Calculated properties

At the DFT-r2SCAN level, orthorhombic Sr2CaAu (Pnma) shows a Ca quadrupolar coupling magnitude of 2.45 MHz and a highest zero-field quadrupole resonance frequency of the Ca nuclei of 0.524 MHz.
At the r2SCAN+rVV10 level, tetragonal RbKIn2Te4 (I422) shows a K quadrupolar coupling magnitude of 2.07 MHz, a highest zero-field quadrupole resonance frequency of the K nuclei of 1.04 MHz, an electric field gradient (EFG) Vzz at indium nuclei of -2.63 ×10²¹ V/m², a η of the EFG at In of 0.14, an In quadrupolar coupling magnitude of 49.1 MHz and a highest zero-field quadrupole resonance frequency of the In nuclei of 8.18 MHz.
According to DFT-r2SCAN, tetragonal ordered Ti2Ga2.5Al0.5 (P4/m) has an Al quadrupolar coupling magnitude of 10.8 MHz and a highest zero-field quadrupole resonance frequency of the Al nuclei of 3.25 MHz.
At the DFT-r2SCAN level, tetragonal FeNi2ZnN (P4/mmm) shows a N quadrupolar coupling magnitude of 0.568 MHz and a highest zero-field quadrupole resonance frequency of the N nuclei of 0.426 MHz.
According to r2SCAN+U, FeSn(BO3)2 (P-1) has a B quadrupolar coupling magnitude of 2.73 MHz and a highest zero-field quadrupole resonance frequency of the B nuclei of 1.36 MHz.
According to DFT-r2SCAN, Ba2Pt6ZnB (R-3m) has a Zn quadrupolar coupling magnitude of 28.3 MHz, a highest zero-field quadrupole resonance frequency of the Zn nuclei of 8.49 MHz and a η of the EFG at B of 0.00.
According to r2SCAN+U, hexagonal CoMn3O8 (P63mc) has a Mn quadrupolar coupling magnitude of 12.6 MHz and a highest zero-field quadrupole resonance frequency of the Mn nuclei of 3.35 MHz.
According to DFT-r2SCAN, tetragonal Ir2InGa2 (I4/mmm) has a Ga quadrupolar coupling magnitude of 11.4 MHz and a highest zero-field quadrupole resonance frequency of the Ga nuclei of 5.72 MHz.
According to r2SCAN+rVV10, rhombohedral InSbS2 (R-3m) has a Sb quadrupolar coupling magnitude of 346 MHz, a highest zero-field quadrupole resonance frequency of the Sb nuclei of 104 MHz, an electric field gradient (EFG) Vzz at sulfur nuclei of 4.22 ×10²¹ V/m², a η of the EFG at S of 0.00, a S quadrupolar coupling magnitude of 7.07 MHz and a highest zero-field quadrupole resonance frequency of the S nuclei of 3.54 MHz.
At the r2SCAN+rVV10 level, Ca2Au2Sb (Immm) shows a Sb quadrupolar coupling magnitude of 249 MHz and a highest zero-field quadrupole resonance frequency of the Sb nuclei of 68.9 MHz.
At the DFT-r2SCAN level, rhombohedral SrGa2P2 (R-3m) shows a Ga quadrupolar coupling magnitude of 27.1 MHz, a highest zero-field quadrupole resonance frequency of the Ga nuclei of 13.5 MHz, an electric field gradient (EFG) Vzz at phosphorus nuclei of -4.00 ×10²¹ V/m² and a η of the EFG at P of 0.00.
At the r2SCAN+U level, NaVO2 (C2/m) shows a V quadrupolar coupling magnitude of 8.05 MHz, a highest zero-field quadrupole resonance frequency of the V nuclei of 1.57 MHz, an electric field gradient (EFG) Vzz at oxygen nuclei of -0.72 ×10²¹ V/m², a η of the EFG at O of 0.23, an O quadrupolar coupling magnitude of 0.448 MHz and a highest zero-field quadrupole resonance frequency of the O nuclei of 0.133 MHz.
According to DFT-r2SCAN, tetragonal Sc2HfRh9 (P4/mmm) has a Hf quadrupolar coupling magnitude of 54.4 MHz and a highest zero-field quadrupole resonance frequency of the Hf nuclei of 11.7 MHz.
At the DFT-r2SCAN level, MgInGaS4 (I-4) shows an In quadrupolar coupling magnitude of 29.8 MHz, a highest zero-field quadrupole resonance frequency of the In nuclei of 4.96 MHz, an electric field gradient (EFG) Vzz at gallium nuclei of -0.184 ×10²¹ V/m², a η of the EFG at Ga of 0.00, a Ga quadrupolar coupling magnitude of 0.760 MHz and a highest zero-field quadrupole resonance frequency of the Ga nuclei of 0.380 MHz.
At the DFT-r2SCAN level, SmCo2Ge2 (I4/mmm) shows a Ge quadrupolar coupling magnitude of 41.6 MHz and a highest zero-field quadrupole resonance frequency of the Ge nuclei of 6.94 MHz.
At the DFT-r2SCAN level, BaMn2AsN2 (P-1) shows an As quadrupolar coupling magnitude of 49.7 MHz and a highest zero-field quadrupole resonance frequency of the As nuclei of 26.7 MHz.